Calculated properties

cobalt titanium zirconium silicide (Co4TiZrSi4) (#12) / MACE-MPA-0 (machine-learned potential) / unit cell volume (20 atoms) 265.4 Å³
intermetallic Sc2NiIr (#123) / r²SCAN / unit cell volume (Z = 1) 64.72 Å³
rubidium lithium phosphide (Rb2LiP) (#63) / LAK / unit cell volume (Z = 4) 501.9 Å³
zirconium scandium gallium carbide (Zr6ScGa2C3) (#12) / PBEsol / unit cell volume (24 atoms) 406.5 Å³ / volume per atom 16.94 Å³
Cs2Au2Br5Cl (#42) / PBE / unit cell volume (40 atoms) 1472 Å³ / volume per atom 36.79 Å³
C14H18Cl2N2S2 (#14) / r2SCAN+rVV10 / unit cell volume 829.2 Å³ / number of atoms in the cell 76
thallium mercury chloride (TlHgCl3) (#62) / PBEsol / unit cell volume 544.2 Å³ / number of formula units Z 4 / volume per atom 27.21 Å³
rubidium scandium oxide (RbScO2) (#187) / HSE06 / unit cell volume 58.00 Å³ / number of atoms in the cell 4
strontium magnesium zinc germanide (SrMgZnGe2) (#119) / PET-MAD-S 1.6 (machine-learned potential) / unit cell volume 216.8 Å³ / number of atoms in the cell 10
intermetallic Ba2Ca3Pd2 (#12) / r²SCAN / unit cell volume 493.2 Å³ / number of formula units Z 2
Cs3InS3 (C2/m) / r2SCAN+rVV10 / unit cell volume (Z = 4) 1028 Å³
LiMg2Hf3Ir6 (Immm) / PBEsol / unit cell volume 371.5 Å³ / number of formula units Z 2
Si2CGe (#31) / PBEsol / unit cell volume (8 atoms) 118.2 Å³
In4N2PAs (#82) / HSEsol / unit cell volume (Z = 2) 318.2 Å³
sodium vanadium bromide (Na2VBr4) (#65) / r2SCAN+U+rVV10 / unit cell volume (Z = 2) 383.3 Å³
CsRbLi2SiO4 (#2) / r²SCAN / unit cell volume 267.9 Å³ / number of atoms in the cell 18
cesium hexachloropalladate(IV) (Cs2PdCl6) (#225) / LDA / unit cell volume 947.8 Å³ / number of atoms in the cell 36 / volume per atom 26.33 Å³
chalcopyrite lithium gallium telluride (#122) / LDA / unit cell volume 459.3 Å³ / number of atoms in the cell 16
Sr2ZrHfO6 (Cm) / SevenNet-l3i5 (machine-learned potential) (remark: doubtful) / unit cell volume (20 atoms) 290.9 Å³
Li8GeO6 (#185) / MACE-MPA-0 (machine-learned potential) / unit cell volume 292.4 Å³ / number of formula units Z 2
CsCl-type nickel monoaluminide / LDA / unit cell volume (Z = 1) 22.74 Å³
MgCu2-type lanthanum dialuminide / BEEF-vdW / unit cell volume (Z = 8) 538.8 Å³
Bi2P3N7 (#113) / r²SCAN / unit cell volume 291.8 Å³ / number of atoms in the cell 24
intermetallic Y2ZnNi3 (#166) / HSE06 / unit cell volume (hexagonal axes, Z = 3) 291.3 Å³